Simulation summary

1. RbPtUS3 (Cmcm): hybrid DFT (HSE06) computed Eg 0.38 eV
2. La12MgCu5 (Immm): DFT (r2SCAN) principal EFG component Vzz at the Mg site 0.18 ×10²¹ V/m², Mg quadrupolar asymmetry parameter ηQ 0.00, absolute value of the nuclear quadrupole coupling constant of magnesium 0.876 MHz, position of the highest-frequency peak in the magnesium NQR spectrum 0.263 MHz
3. Aurivillius-phase strontium bismuth titanate (Cmc2_1): DFT (r2SCAN) E above hull 3 meV atom⁻¹, E_coh 5.54 eV per atom, ρ_calc 7.34 g/cm³, ΔHf (incl. SOC) -2.449 eV per atom [experimental value: density = 7.4456 g/cm³ (orthorhombic, four-layer bismuth layer structure, ceramic, X-ray density, X-ray diffraction)]
4. NiAs-type MoN (P63/mmc): DFT (r2SCAN) dNN(Mo–N) 2.17 Å